1. amorphous In92Hf8 oxide: r2SCAN with HSE06's shift (remark: a learned potential made the glass) RI at 633 nm 2.132
2. 44.3In2O3–29.6Ga2O3–26.1ZnO glass (mol%): r2SCAN with HSE06's shift (remark: a learned potential made the glass) RI at 633 nm 2.047